kyanite (Al2SiO5) by r2SCAN -> unit cell volume (32 atoms) 293.4 Å³
Y2Pt3RhAl2 (space group P3m1) by r²SCAN+rVV10 -> unit cell volume (Z = 1) 145.9 Å³
SiGe3 (space group Cmcm) by PBE -> unit cell volume 367.4 Å³, number of formula units Z 4, volume per atom 22.96 Å³
Gd3TiO6 (space group Ia-3) by r2SCAN -> unit cell volume (Z = 8) 1154 Å³
PbMg2ZnSe4 (space group Pm, No. 6) by BEEF-vdW -> unit cell volume (Z = 1) 231.4 Å³
Sc5InN6 (space group P2/m, No. 10) by B3LYP -> unit cell volume (Z = 1) 141.5 Å³, volume per atom 11.79 Å³
Cs4K3BaCl8 (space group R-3m, No. 166) by r²SCAN+rVV10 -> unit cell volume (hexagonal axes) 1720 Å³, number of formula units Z 3, volume per atom 35.84 Å³
SnGe2O6 (space group C222) by PBEsol -> unit cell volume 329.5 Å³, number of atoms in the cell 18
GeSe2O6 (space group P21/c) by r2SCAN -> unit cell volume (Z = 2) 254.8 Å³
CuFe2IO6 (space group R3) by r²SCAN+rVV10 -> unit cell volume (hexagonal axes, 30 atoms) 336.6 Å³
BeCuSb (space group R-3m, No. 166) by r2SCAN -> unit cell volume (hexagonal axes) 312.3 Å³, number of atoms in the cell 18
Nb5As4 (space group I4/m, No. 87) by PET-OMAD-S (machine-learned potential) -> unit cell volume (Z = 2) 331.1 Å³
ScMn2BC (space group Cmcm, No. 63) by r2SCAN -> unit cell volume 217.6 Å³, number of formula units Z 4
ZrNiGeSi (space group Pmn21) by PBEsol -> unit cell volume (Z = 2) 118.8 Å³, volume per atom 14.86 Å³
TlAl2SbO6 (space group C2/m, No. 12) by r²SCAN+rVV10 -> unit cell volume (20 atoms) 294.4 Å³
Mg4Zn3CdSe8 (space group C2, No. 5) by HSE06 -> unit cell volume 812.3 Å³, number of formula units Z 2, volume per atom 25.38 Å³